Simulation summary

BePdCl6 (P1, no. 1) by DFT (r2SCAN) → volume 25.0 Å³/atom